Computed values

Task: estimate the r2SCAN result for YPdGa (P-62m).
Answer: σ_abs/V for a small spherical nanoparticle in water at λ = 400–700 nm 17 μm²/μm³ and σ_abs/V for a small spherical nanoparticle in water at λ = 700–1350 nm 6.7 μm²/μm³